* La6Se5 (space group #12): r2SCAN+rVV10 V/N 30.2 Å^3/atom